{"compound": "RhPdGe2", "space_group": "P21/m", "method": "DFT (r2SCAN)", "second-order elastic constant C11 [GPa]": 250, "second-order elastic constant C12 [GPa]": 148, "second-order elastic constant C13 [GPa]": 109, "second-order elastic constant C22 [GPa]": 163, "second-order elastic constant C23 [GPa]": 128, "second-order elastic constant C33 [GPa]": 237}
{"compound": "ScPtGa₄", "space_group": "No. 63", "method": "DFT (r2SCAN)", "scandium 3d density of states at the Fermi energy per eV per scandium atom": 0.53, "platinum 5d density of states at the Fermi energy per eV per platinum atom": 0.14, "gallium 4s density of states at the Fermi energy per eV per gallium atom": 0.039, "gallium 4p density of states at the Fermi energy per eV per gallium atom": 0.17}
{"compound": "MgCd₂Se₂Te", "space_group": "No. 8", "method": "r2SCAN0", "computed smallest valence-to-conduction band gap at the same k-point [eV]": 2.755}
{"compound": "HfMnNiAl5", "space_group": "I4mm", "method": "DFT (r2SCAN)", "density of states at the Fermi energy including spin-orbit interaction [per eV per atom]": 0.55, "cohesive energy with SOC [eV/atom]": 4.40}
{"compound": "Zr₃GeO₈", "space_group": "No. 121", "system": "Ge self-interstitial", "method": "r2SCAN with HSE06 band edges", "remark": "further charges may be stable", "0–0 transition energy for electron capture starting from charge state +3 [eV]": 2.87, "⟨ħω⟩ (e⁻ capture, initial q = +3) [meV]": 56}
{"compound": "TiV₂AuN", "space_group": "No. 123", "method": "DFT (r2SCAN)", "real part of the dielectric function at 633 nm": 7.1, "imaginary part of the dielectric constant at a wavelength of 633 nm": 25}
{"compound": "Re₂S₃Se", "space_group": "No. 160", "method": "rVV10", "ΔHf [eV/atom]": -0.27}
{"compound": "FeO₄", "space_group": "No. 121", "method": "sX-LDA", "computed smallest valence-to-conduction band gap at the same k-point [eV]": 1.591}
{"compound": "Mn₄Ni₅", "space_group": "No. 139", "method": "PET-OMat-S (machine-learned potential)", "remark": "not the ground state", "softest optical mode frequency at q = 0 (negative if unstable) [cm^-1]": 113.2}
{"compound": "CoCu₂", "space_group": "No. 63", "method": "DFT (r2SCAN)", "EFG Vzz (Co) [×10²¹ V/m²]": 4.01, "EFG asymmetry (Co)": 0.71, "Co quadrupolar coupling magnitude [MHz]": 40.8, "highest nuclear quadrupole resonance frequency of cobalt [MHz]": 8.27}
{"compound": "K₂WBr₄Cl₂", "space_group": "No. 12", "method": "r2SCAN+U+rVV10", "Néel transition temperature [K]": 5.4, "MFA critical temperature Tc [K]": 13, "Curie–Weiss temperature [K]": -11}
{"compound": "RhAs2", "space_group": "P21/c", "system": "Te on As's site, site 4e at 0.34 0.63 0.13, in the growth that favours it most", "method": "r2SCAN with HSE06 band edges", "remark": "further charges may be stable", "formation energy E_f of the defect with charge +1 for a Fermi level at the top of the valence band [eV]": 0.04, "formation energy E_f of the defect with charge 0 for a Fermi level at the top of the valence band [eV]": 0.75}